1. VPt4Se10 [C2/m]: PBEsol+DMFT Sommerfeld coefficient γ 65.19 mJ/(mol K²)
2. Sn2V2CGe3 [Pmm2], fixed Sn2Si2CGe3 cell: PBEsol+DMFT Sommerfeld coefficient γ 26.624 mJ/(mol K²)
3. TiMn2Ga [Fm-3m], fixed WMn2Ga cell: PBEsol+DMFT Sommerfeld coefficient γ 62.88 mJ/(mol K²)
4. Gd3NiAl3Ge2 [P-62m]: PBEsol+DMFT Sommerfeld coefficient γ 9.009 mJ/(mol K²)